Simulation summary

AgPd₃Sc₄ [P4/mmm, tetragonal] / DFT (r2SCAN) / ⟨V_Bader⟩(Sc) 11.2 Å^3 / ⟨V_Bader⟩(Pd) 25.3 Å^3 / ⟨V_Bader⟩(Ag) 26.3 Å^3
calcium metagermanate wollastonite [P1̄, triclinic] / an optimally tuned hybrid with spin-orbit coupling / computed band gap 6.97 eV
silicon triboride [Imma, orthorhombic] / DFT (r2SCAN) / energy spacing of the two uppermost valence bands 0.08 eV
Sr₄OBr₆ [P6₃mc, hexagonal] / DFT (r2SCAN) / powder d_eff 0.26 pm/V / largest second-harmonic generation d coefficient for all-parallel polarisations 0.32 pm/V / Miller's rule coefficient Δ 0.021 pm/V
Ca2MgMn2P2O2 [I4/mmm] / DFT (r2SCAN) / theoretical density 3.60 g/cm^3 / cohesion energy 4.51 eV/atom
Mo₃VTa₂ [P4/mmm, tetragonal], (110) surface plane, 8.9 Å film / DFT (r2SCAN) / vacuum work function 4.64 eV
CsCl-type NpAs [Pm-3m] / DFT (r2SCAN) / plasma energy 4.05 eV / root-mean-square Fermi velocity 4.00 ×10⁵ m/s / ρ0λ product 12.9 ×10⁻¹⁶ Ω m² / spin polarization of the current 95 %
BeGeAs2 [I-42d] / Boltzmann equation in r²SCAN / κph anisotropy ratio (max/min, 300 K, r2SCAN-BTE) 1.03 / r2SCAN BTE phonon thermal conductivity κph in the direction of poorest heat conduction at 300 K 45.17 W/m-K / average frequency-normalised phonon broadening at 300 K at the r2SCAN level 0.2 % / r2SCAN BTE lattice thermal conductivity at 300 K, averaged over x, y and z 46.10 W/m-K
C5H4O4 [Cmcm] / r²SCAN+rVV10 / average electron effective mass 4.90 m_0
SnPdTm [P6̄2m, hexagonal] / DFT (r2SCAN) / highest phonon frequency ω_max 201 cm-1 / average phonon frequency ⟨ω⟩ 113 cm-1 / TD derived from the average phonon frequency 216 K / maximum phonon gap 18 cm-1 / phonon zero-point energy EZP 20.9 meV atom⁻¹ / specific heat at constant volume at 298 K 0.185 J g⁻¹ K⁻¹
In₅Mg₃Ba₂ [P4̄m2, tetragonal], (001) surface plane, outermost layer Ba, subsurface In / DFT (r2SCAN) / vacuum work function 1.97 eV
CoErGe [Pnma, orthorhombic] / DFT (r2SCAN) (remark: 4f moments left out) / magnetic moment per atom 0.00 Bohr magnetons per atom
MoWSeS₃ [P3m1, trigonal] / r²SCAN+rVV10 / convex hull distance ΔE_hull 26 meV atom⁻¹ / cohesion energy 5.26 eV/atom / theoretical density 6.73 g/cm^3 / DFT+SOC formation energy -0.856 eV/atom
Zn₂NiTi₂ [P4/nmm, tetragonal] / DFT (r2SCAN) / number of interstitial electrons per formula unit 0.09
Al₂ZnCu₅ [P4/mmm, tetragonal] / DFT (r2SCAN) / orbital-resolved DOS at EF for Cu 3d (eV⁻¹ per Cu atom) 0.076 / orbital-resolved DOS at EF for Zn 3d (eV⁻¹ per Zn atom) 0.010 / orbital-resolved DOS at EF for Al 3p (eV⁻¹ per Al atom) 0.36
HoTlNa₂I₆ [R3, rhombohedral] / r²SCAN+rVV10 shifted to the HSE06 gap (remark: 4f levels left out) / optical absorption edge at 1 μm⁻¹ (direct transitions only) 3.98 eV / computed absorption onset energy minus bandgap 0.15 eV / optical absorption edge at 10 μm⁻¹ (direct transitions only) 4.02 eV / absorption coefficient at 589 nm from direct transitions 0.00 per μm / ideal solar cell efficiency for a 0.5 μm thick absorber with direct absorption only 0.0 %
pyrochlore iron(III) fluoride, at 600 K / r²SCAN+U / phonon frequency below which 50% of the heat is carried 60 cm-1 / phonon frequency below which 90% of the heat is carried 255 cm-1
Co₃ZrP₂ [C2/m, monoclinic] / DFT (r2SCAN) / density of states at the Fermi level 0.37 per eV per atom
MoPt2-type Pt₂V / DFT (r2SCAN) / density of states at the Fermi level 0.55 per eV per atom
BiLa₄Te₂S [P2/m, monoclinic] / r²SCAN+rVV10 / lightness (L*) 57 / a* -2 / CIELAB b* (+ yellow, − blue) -7 / chroma (C*ab) 7
barium hexafluororhodate(IV) [R3̄, rhombohedral] / DFT (r2SCAN) / electron occupation of the 5p subshell per barium atom 6.0 / centre of gravity of the occupied Ba 5p states with respect to the top of the valence band -10.69 eV / electron occupation of the 4d subshell per rhodium atom 6.6 / centre of gravity of the occupied Rh 4d states with respect to the top of the valence band -3.35 eV / electron occupation of the 2p subshell per fluorine atom 5.6 / centre of gravity of the occupied F 2p states with respect to the top of the valence band -3.67 eV
C₆H₆CaCl₂N₂O [Pc, monoclinic] / r²SCAN+rVV10 (remark: without LO-TO splitting) / highest Γ-point phonon frequency 3509 cm-1
Zn₄Pd₂Sc₃ [C2/m, monoclinic] / DFT (r2SCAN) / V/N 17.0 A^3/atom
TlFr₂Cl₃ [R3̄c, rhombohedral] / r²SCAN+rVV10 / computed band gap 3.87 eV
Ti₂CaN₃ [Immm, orthorhombic] / DFT (r2SCAN) / Ti quadrupolar coupling constant CQ (absolute value) 14.7 MHz / Ti NQR frequency ν_NQR (highest line) 3.13 MHz
Ru₁₉Yb₅P₁₂ [P6̄2m, hexagonal] / DFT (r2SCAN) / D(EF) with spin-orbit interaction 1.28 per eV per atom
marcasite-type cobalt diselenide, (010) surface plane, 17.2 Å film / hybrid DFT (HSE06) (remark: doubtful: it includes the strain energy of another functional's geometry) / surface formation energy 0.29 J/m^2
bismuth indate [R3c, rhombohedral], holes / r²SCAN with spin–orbit coupling / (S²σ/τ)_max at T = 300 K 32 ×10¹⁰ W/(m K² s) / (S²σ/τ)_max at T = 600 K 41 ×10¹⁰ W/(m K² s) / (S²σ/τ)_max at T = 900 K 38 ×10¹⁰ W/(m K² s)
TaAuBr₆ [R3̄, rhombohedral], at 8 GPa / mTASK / average electron effective mass 0.85 m_0
Pt₂Ge(101̄0) [P6̄2m] on top of Si₂CN₄(100) [Aea2] / r²SCAN+rVV10 with HSE06 band edges (remark: this method failed a lab check: a barrier's change between two metals on one substrate) / barrier height ΦBn 3.93 eV / barrier height ΦBp 1.83 eV
WZrGe [P6̄2m, hexagonal] / PET-OMAD-S (machine-learned potential) (remark: without LO-TO splitting) / highest Γ-point phonon frequency 294 cm-1
Al₅PdNiCa [Imm2, orthorhombic] / DFT (r2SCAN) / electron occupation of the 3d subshell per nickel atom 9.0 / occupied Ni 3d band center relative to the Fermi level -2.24 eV / electron occupation of the 4d subshell per palladium atom 9.4 / occupied Pd 4d band center relative to the Fermi level -4.31 eV / electron occupation of the 3p subshell per aluminum atom 2.3 / occupied Al 3p band center relative to the Fermi level -3.35 eV